First-principles data

According to r2SCAN, amorphous Si0.733C0.267:H (14 at.% H, density 2.222 g/cm³) (remark: a learned potential made the glass) has a static dielectric constant of 12.722.

According to r2SCAN, RuCu3Zn4 (No. 123) has a volume of 12.7 A^3/atom.

At the r2SCAN level, CsUO3Cl (No. 11) shows an electron DOS mass m_de of 19 m0, a CB effective density of states at 300 K of 2.1e+21 per cm³, a splitting between the lowest and second-lowest conduction bands of 0.00 eV, a hole effective mass m_p* of 6.6 m0, a valence-band density-of-states effective mass of 7.6 m0 and an effective density of states in the valence band at 300 K of 5.3e+20 per cm³.

At the r2SCAN level, Ag2InBSe4 (No. 82) shows a formation energy of the most stable exchange antisite pair of 0.74 eV.

According to r2SCAN, Zr3PdPt2Zn2Al (No. 38) has an unsigned quadrupole coupling constant (QCC) of Zn of 5.31 MHz, a highest pure quadrupole resonance frequency of zinc of 1.45 MHz, an EFG asymmetry (Al) of 0.99, an unsigned quadrupole coupling constant (QCC) of Al of 1.86 MHz and a highest pure quadrupole resonance frequency of aluminum of 0.492 MHz.

At the r2SCAN+rVV10 level, Sr4Ni (Cmce) shows a single-crystal elastic constant C11 of 34.5 GPa, a single-crystal elastic constant C12 of 8.1 GPa, a single-crystal elastic constant C13 of 9.0 GPa, a single-crystal elastic constant C22 of 30.1 GPa, a single-crystal elastic constant C23 of 6.0 GPa and a single-crystal elastic constant C33 of 32.9 GPa.

According to r2SCAN, Ca3RhAl3Si2 (No. 189) has a CIELAB lightness L* of 75, an a* value of -2, a color parameter b* of 4 and a CIE 1976 a,b chroma of 5.

At the HSE06 level, Ba2UO3N (No. 71) shows a calculated minimum vertical gap between the valence and conduction bands of 3.18 eV.

According to r2SCAN with HSE06 band edges, Ho_La in La2Zn2O5 (No. 62) (growth conditions giving the lowest defect formation energy) has an energy of formation for net charge 0 with the electron chemical potential at the VBM of 0.49 eV.

At the r2SCAN+rVV10 level, rhombohedral PdCoO2 (01-12)/orthorhombic InOF (101) shows a minimum distance across the interface d_min of 1.85 Å and an interfacial dipole shift of -0.252 eV.

At the r2SCAN+rVV10 with HSE06 band edges level, V_Ag in SrLaAgSe2S (No. 63) (growth conditions giving the lowest defect formation energy) shows an energy of formation for net charge +1 with the electron chemical potential at the VBM of 0.59 eV, an energy of formation for net charge 0 with the electron chemical potential at the VBM of 0.99 eV and an energy of formation for net charge -1 with the electron chemical potential at the VBM of 1.50 eV.

According to r2SCAN, MnFe3 (No. 225) has a mean Bader atomic volume of manganese of 11.9 Å3 and a mean Bader atomic volume of iron of 12.7 Å3.

According to r2SCAN + spin-orbit coupling, holes in B1 ScSb (remark: The undoped crystal's own electrons and holes change the coefficient by 10 μV/K or more up to 10²¹ per cm³ at 300 K, up to 10²¹ at 600 K and up to 10²¹ at 900 K, and the second set's often at heavier doping and lower temperature too. Those values, of which some even have their sign reversed, hang on the overlap, and on giving electrons and holes the same relaxation time. r2SCAN can close a real gap. HSE06 gives these bands no gap) has an absolute Seebeck coefficient S(T = 300 K) at doping level N = 1e+18 cm⁻³ of -5 μV K⁻¹, an absolute Seebeck coefficient S(T = 300 K) at doping level N = 1e+19 cm⁻³ of -5 μV K⁻¹, an absolute Seebeck coefficient S(T = 300 K) at doping level N = 1e+20 cm⁻³ of -5 μV K⁻¹ and an absolute Seebeck coefficient S(T = 300 K) at doping level N = 1e+21 cm⁻³ of -1 μV K⁻¹.

At the r2SCAN+rVV10 level, CaCl2·2H2O (No. 60) shows an isochoric specific heat capacity (298 K) of 1.01 J/g·K.

According to r2SCAN, NaBC4O8 (Cmcm) (at 300 K) has a LTC along the b-axis of 2.1 W/(m K).

According to r2SCAN, VRh3Zn2 (No. 123) has an enthalpy of formation of -0.49 eV/atom.

According to r2SCAN, Ag5Al (No. 189) has an electronic DOS at the Fermi energy of 0.23 per eV per atom.

According to HISS+SOC, Al4PAs2Sb (No. 160) has a calculated minimum direct energy gap of 1.616 eV and a directionally averaged hole effective mass (harmonic mean) of 0.266 m0.

According to r2SCAN, ZrRu3B2 (No. 191) has an orbital-resolved DOS at E_F for Zr 4d (eV⁻¹ per Zr atom) of 0.75, an orbital-resolved DOS at E_F for Ru 4d (eV⁻¹ per Ru atom) of 1.17 and an orbital-resolved DOS at E_F for B 2p (eV⁻¹ per B atom) of 0.14.

According to r2SCAN+rVV10, ordered Ga0.25Al0.75As (No. 215) has a magnetic moment of 0.00 μB/atom.

At the r2SCAN level, Ca2Cu4SnAs3 (No. 115) shows an orbital-resolved DOS at E_F for Ca 3d (eV⁻¹ per Ca atom) of 0.14, an orbital-resolved DOS at E_F for Cu 3d (eV⁻¹ per Cu atom) of 0.15, an orbital-resolved DOS at E_F for Sn 5s (eV⁻¹ per Sn atom) of 0.13, an orbital-resolved DOS at E_F for Sn 5p (eV⁻¹ per Sn atom) of 0.43, an orbital-resolved DOS at E_F for As 4s (eV⁻¹ per As atom) of 0.033 and an orbital-resolved DOS at E_F for As 4p (eV⁻¹ per As atom) of 0.39.

According to r2SCAN, ordered Ba0.5Sr0.5Al (No. 38) has a mean Bader atomic volume of barium of 34.4 Å3, a mean Bader atomic volume of strontium of 25.6 Å3 and a mean Bader atomic volume of aluminum of 42.8 Å3.

According to r2SCAN+rVV10, β-LiGaO2 has a shear modulus of a randomly oriented polycrystal of 50.0 GPa, a polycrystalline Young's modulus E of 128 GPa, an isotropic Poisson ratio ν of 0.283, an elastic modulus C11 of 183 GPa, an elastic modulus C12 of 76.7 GPa and an elastic modulus C13 of 59.9 GPa.

At the r2SCAN level, Y2Zn15Ga2 (R-3m) shows a mean imaginary part of the interband dielectric function from 800 to 2500 nm of 48.

At the r2SCAN level, GdNiBC (No. 129) shows a magnetic moment of 1.76 μB/atom.

According to HSE06, Ba3SrNb2O9 (No. 164) has an electronic contribution to the dielectric constant of 4.01, a refractive index n of 2.00, a Δn of 0.079, a reflectivity below the band gap of 0.111 and a clamped-ion polarisability of 28.1 Å³ per formula unit.

At the HSE06 level, W_Y in amorphous Y2O3 (remark: this method missed its lab check; a learned potential made the glass; only 2 of 5 sites gave a value) shows a std. dev. over sites, vertical level vs. VBM, +1 → 0 of 0.40 eV.

According to r2SCAN with independent particles and HSE06's gap, where absorption reaches 1 per μm, Ce3Ga3Ge2O10S3 (No. 190) (using the HSE06-relaxed structure) has a calculated optical band gap energy of 3.35 eV.

According to PET-OMat-S (machine-learned potential), AgCuAl4 (No. 12) has a frequency of the lowest Γ-point optical mode (negative values denote imaginary frequencies) of 68.64 cm^-1.

At the r2SCAN level, Bi2CmTiNbO9 (No. 4) shows a total magnetic moment of 0.00 μB per formula unit.

At the r2SCAN with HSE06 band edges level, Li on Sr's site in Sr2MgMoO6 (I4/m) (remark: further charges may be stable) shows an unpaired-electron count n_unp at a net charge of +2 of 1 and an unpaired-electron count n_unp at a net charge of -1 of 0.00.

According to r2SCAN+U, Rb3Cr(OH)6 (No. 167) has an energy above the convex hull of 0.0 meV atom⁻¹ and a crystal density of 3.36 g/cm3.